Crystal, Space group, Method, Result
AlAgLi2, F-43m, MACE-MPA-0 (machine-learned potential), conventional cell volume (16 atoms) 249.4 Å³
Ra2NaO6Cl, Fm-3m, DFT (PBEsol), conventional cell volume (40 atoms) 545.4 Å³